| compound | symmetry | method | result |
|---|---|---|---|
| calcite-type ScBO3 | R-3c | DFT (r2SCAN) | conventional cell volume (hexagonal axes) 300.6 Å³; number of formula units Z 6 |
| AgI | Pm-3m | PET-OMAD-S (machine-learned potential) | unit cell volume (2 atoms) 52.06 Å³ |
| ordered Zr0.5Ti1.5Mo | P4/mmm | DFT (r2SCAN) | conventional cell volume 103.7 Å³; number of atoms in the cell 6; volume per atom 17.28 Å³ |
| BiO2 | Fm-3m | optB88-vdW | unit cell volume 173.3 Å³; number of atoms in the cell 12; volume per atom 14.44 Å³ |
| C20H32Cl9In3P4 | P1 | r²SCAN+rVV10 | unit cell volume (Z = 1) 931.6 Å³ |
| Cu2In3Sn | Cmmm | PET-OMAD-S (machine-learned potential) | volume of the unit cell (12 atoms) 247.3 Å³ |
| CsCl-type RhAl | - | DFT (PBE) | unit-cell volume (Z = 1) 27.15 Å³ |
| CaPd5AlGa | I4mm | DFT (PBEsol) | volume of the conventional unit cell 247.4 Å³; number of atoms in the cell 16; volume per atom 15.46 Å³ |
| LiH2N | Fddd | DFT (r2SCAN) | unit-cell volume 502.8 Å³; number of formula units Z 16; volume per atom 7.856 Å³ |
| ZrNbTiN3 | P-3m1 | optB86b-vdW | unit cell volume 129.1 Å³; number of formula units Z 2 |
| WNb2CN2 | C2 | PET-MAD-S 1.6 (machine-learned potential) | cell volume (Z = 2) 129.5 Å³ |
| Be15B2C7 | R3m | DFT (r2SCAN) | cell volume V (hexagonal axes, 72 atoms) 486.0 Å³ |
| LaAg3Ni4O12 | Im-3 | DFT (r2SCAN) | unit cell volume 406.4 Å³; number of formula units Z 2; volume per atom 10.16 Å³ |
| Ca3Sn2PbSe6 | C2/m | N12 | unit cell volume 636.7 Å³; number of formula units Z 2 |
| Sc4Mo3 | Cmme | DFT (r2SCAN) | conventional cell volume (Z = 4) 566.4 Å³ |
| Zr7N4O8 | P-1 | DFT (PBE) | volume of the conventional unit cell (19 atoms) 237.5 Å³; volume per atom 12.50 Å³ |
| Cd3Ge | Fm-3m | RPBE | unit cell volume 376.5 Å³; number of atoms in the cell 16; volume per atom 23.53 Å³ |
| Hf8Zr2NiSb5 | I422 | DFT (r2SCAN) | unit cell volume (32 atoms) 667.2 Å³ |
| La2NCl3 | Ibam | DFT (r2SCAN) | unit cell volume (Z = 4) 592.8 Å³; volume per atom 24.70 Å³ |
| TaNb3 | Fm-3m | revPBE | unit cell volume 293.6 Å³; number of formula units Z 4 |
| double perovskite LiBa2IO6 | - | DFT (r2SCAN) | unit cell volume 549.6 Å³; number of atoms in the cell 40 |
| Ca2PdCu | Fm-3m | OFR2 | unit cell volume 340.9 Å³; number of atoms in the cell 16; volume per atom 21.30 Å³ |
| face-centered cubic Ni | - | DFT (PBEsol) | unit cell volume (4 atoms) 41.66 Å³ |
| AgCuS | Pnma | DFT (PBE) | conventional cell volume 223.6 Å³; number of atoms in the cell 12; volume per atom 18.63 Å³ |